First-principles data

Within r2SCAN+rVV10, tetragonal germanium ditelluride (GeTe₂) in I4̄2d is found to have a heat of formation of -0.02 eV per atom.

Within r2SCAN+rVV10, monoclinic Ba₅GaI₅ in C2/m is found to have a mean Bader effective charge QB of Ba of 1.28 e, a mean Bader effective charge QB of Ga of -2.21 e and a mean Bader effective charge QB of I of -0.84 e.

Within r2SCAN+rVV10, tetragonal Cu₂GaAlTe₄ in I4̄ is found to have a V/N of 27.0 Å³ per atom.

Within r²SCAN, tetragonal FePd₆Zn₂ in P4₂/mnm is found to have a Vzz at the Fe nucleus of 1.70 ×10²¹ V/m², an asymmetry parameter of the electric field gradient at Fe of 0.65, a Vzz at the Zn nucleus of -1.00 ×10²¹ V/m², an asymmetry parameter of the electric field gradient at Zn of 0.26, a magnitude of the Zn quadrupole coupling constant of 2.94 MHz and a max. NQR freq. (Zn) of 0.869 MHz.

Within r²SCAN, orthorhombic BaY₂ZnO₅ in Pnma is found to have a C44 of 56.9 GPa, a C55 of 90.6 GPa and a C66 of 39.7 GPa.

orthorhombic HfZrPdCu in Amm2 was studied in r²SCAN, where its C44 equals -1.1 GPa, its C55 equals 75.7 GPa and its C66 equals 73.1 GPa.

Within r2SCAN+rVV10 shifted to the HSE06 gap, C11H16O3 in C2221 is found to have a refractive index along the a axis at 589 nm of 1.68, a refractive index nb at 589 nm of 1.62 and a refractive index along the c axis at 589 nm of 1.61.

Zn3BeO4 in Pmn21 was studied in r²SCAN, where its electron density-of-states effective mass equals 0.30 m_e, its effective density of states in the conduction band at 300 K equals 4.1e+18 cm⁻³, its energy distance from the lowest conduction band to the next equals 3.76 eV, its effective mass of a hole (m*h) equals 1.8 m_e, its m*_DOS,h equals 2.0 m_e and its effective density of states at the valence band edge at 300 K equals 7.2e+19 cm⁻³.